| formula | symmetry | theory | result |
|---|---|---|---|
| Ta4 Ti5 W2 | P-1 | r²SCAN | theoretical electronic band gap Eg with SOC included 0.00 eV |
| Br6 Cr1 K3 | P21/c | r2SCAN+U+rVV10 | net spin moment 0.30 μB/atom |
| Pa2N3Cl | C2/m | r2SCAN + spin-orbit coupling | energy separation of the spin-split valence bands 0.00 meV; valence-band linear Rashba/Dresselhaus spin-splitting coefficient 0.00 eV Å; spin splitting ΔCB 0.00 meV; conduction-band spin-splitting coefficient α 0.00 eV Å |
| Pt3 Se8 Ta2 | Pbam | HSE06 | theoretical band-gap energy 1.17 eV |